Simulation summary

According to DFT (r2SCAN), Fe3AlSiGe in Pmma, orthorhombic (2/2 superlattice) has an average nearest-neighbor distance around Ge (CN = 8) of 2.422 angstrom.